Crystal & Symmetry & Theory & Plasma energy (a) [eV] & Plasma energy (b) [eV] & Plasma energy (c) [eV] \\
\hline
NiSi$_{2}$P$_{3}$ & #44 & r²SCAN & 3.7 & 2.0 & 1.9 \\